Calculated properties

- ordered Hf0.25Ti0.75N in Cmmm, no. 65, phosphorus dissolved at low concentration: r²SCAN solution energy of P on the N site 0.83 eV, enthalpy of solution of P substituting for N at the solubility limit 2.79 eV, P_N defect relaxation volume ΔV_rel 11.5 Å3